Simulation summary

Crystal & Symmetry & Theory & Result \\
\hline
NaEuP2S6 & P-1 & DFT (r2SCAN) & magnetisation 0.30 T; spin polarisation at Fermi level 94 % \\
Cs2MnAuBr6 (cesium manganese gold bromide) & I4/mmm & r2SCAN+U+rVV10 & magnetisation 0.15 T \\